monoclinic Nb₂PdS₆ (C2/m) was studied in HSE06+SOC, where its thermoelectric power of the undoped crystal at room temperature with density-of-states scattering equals 78 μV/K, its thermoelectric power of the undoped crystal at 600 K with density-of-states scattering equals 64 μV/K and its thermoelectric power of the undoped crystal at 900 K with density-of-states scattering equals 59 μV/K.

HfNiPtCu (I-4m2) was studied in r²SCAN, where its width of the photon-energy range with hyperbolic dispersion equals 0.07 eV and its average interband ε₂ between 800 and 2500 nm equals 15.

Within HSE06, a missing nitrogen atom paired with substitutional carbon on the gallium site in wurtzite gallium mononitride (remark: C_Ga–v_N can rearrange into a lower defect) is found to have a net magnetic moment of the defect with charge +4 of 0 Bohr magnetons, a net magnetic moment of the defect with charge +2 of 0 Bohr magnetons, a net magnetic moment of the defect with charge +1 of 1 Bohr magnetons and a net magnetic moment of the defect with charge 0 of 0 Bohr magnetons.

Substitutional cobalt on the magnesium site in cubic Mg₃ZnO₄ (P4̄3m) (under the most favorable growth conditions for the defect) was studied in r2SCAN with HSE06 band edges (remark: further charges may be stable), where its E_f(q = +2, EF = E_VBM) equals -2.67 eV, its E_f(q = +1, EF = E_VBM) equals -2.10 eV and its E_f(q = 0, EF = E_VBM) equals 0.06 eV.

Ba4AuBi2As2 (C2/m) was studied in r2SCAN+rVV10, where its E_f equals -1.04 eV per atom.

Ba2YCr3O7 (Pmmm) was studied in r2SCAN+U, where its volume scaling exponent of the magnetic moment equals 0.26 and its modulus of hydrostatic compression equals 139 GPa.

monoclinic Mg₂Pb₅S₅Se₂ (Cm) (-1% [010] uniaxial strain) was studied in PBEsol, where its volume equals 23.9 Å^3/atom.

Within r2SCAN+rVV10, monoclinic Ba₂(CN₂)Cl₂ (C2/m) (300 K) is found to have a median vg (heat carriers) of 1.9 km s⁻¹.

Within r2SCAN+rVV10, orthorhombic C₄H₂F₂N₂O₃ (P2₁2₁2₁) is found to have a me* (DOS) of 13 m0, an effective density of states at the conduction band edge at room temperature of 1.2e+21 cm⁻³, a gap to the next-higher conduction band of 0.00 eV, an effective mass of holes of 10 m0, a hole density-of-states effective mass of 8.6 m0 and a NV (300 K) of 6.4e+20 cm⁻³.

Magnesium hopping between interstitial positions in triclinic magnesium hexafluoroantimonate (P1̄) (ion charge: 2, path: the easiest that leads in all three directions) was studied in r2SCAN+rVV10 on a learned potential's paths, where its 3D migration barrier equals 2.75 eV.

Within PBEsol, orthorhombic Ga₃AlPAs₃ (Amm2) (biaxially strained by +1.5% in the (001) plane, cell otherwise fixed) is found to have a min. optical phonon freq. at Γ (imag. as negative) of 61.89 cm^-1.

Substitutional chlorine on the oxygen site in tetragonal TiSn₂O₄ (P4₂/mbc) (Wyckoff site 8h, x = 0.1, y = 0.62, z = 0) was studied in HSE06, where its (+1/0) level relative to the valence band maximum equals 1.41 eV and its (+1/0) level's depth below the conduction band minimum equals 0.54 eV.

Within r2SCAN+rVV10, chalcopyrite copper thiogallate is found to have a net spin moment of 0.00 μB/atom.

Within r²SCAN, rhombohedral ScCu₉In₂ (R3̄m) is found to have a DOS(EF) of 0.46 per eV per atom.

C6H13Cl2NO5 (P21) was studied in r2SCAN+rVV10 shifted to the HSE06 gap, where its direct-transition absorption onset at α = 1 × 10⁴ cm⁻¹ equals 6.24 eV, its computed energy difference ΔE (absorption onset minus band gap) equals 0.04 eV, its direct-transition absorption onset at α = 10 × 10⁴ cm⁻¹ equals 6.57 eV, its optical absorption coefficient for vertical transitions at a wavelength of 589 nm equals 0.00 per μm and its ideal PCE at 0.5 μm absorber thickness (direct transitions only) equals 0.0 %.

The (411) surface of CaIn4Sn4 (I4/mmm) was studied in r²SCAN, where its vacuum work function equals 3.90 eV.